DFT results

Q: What does PBEsol give for ordered Cd0.5Hg0.5PbS1.5Se0.5 [No. 6]?
A: The E_form is -0.38 eV atom⁻¹.

Task: estimate the r2SCAN+rVV10 result for Al6FeGe4S12 [No. 217].
Answer: E_form -0.66 eV atom⁻¹